Simulation summary

Au4InSb3 (Cmmm) (-1.5% biaxial strain in the (010) plane) was studied in DFT-PBEsol, where its calculated energy band gap equals 0.00 eV.
A two-dimensional (2D) nanosheet of SnAt2 (double layer, interlayer rotation 180°, At–At eclipsed across the interface) was studied in DFT (LDA), where its interlayer binding energy Eb of the two sheets equals 0.072 J/m².